Simulation summary

Within r²SCAN+U, NiMn2O6 (space group P-31m) (at 600 K) is found to have a median MFP of heat-carrying phonons of 14 nm, a median group velocity vg of the heat carriers of 3.8 km s⁻¹ and a median lifetime of heat-carrying phonons of 3.2 ps.